{"compound": "A15 BiNb3", "method": "PBEsol+DMFT", "γ [mJ/(mol K²)]": 3.540}
{"compound": "KO3Ru", "space_group": "R-3", "system": "+3% biaxial strain in the (0001) plane", "method": "PBEsol+DMFT", "γ [mJ/(mol K²)]": 4.930}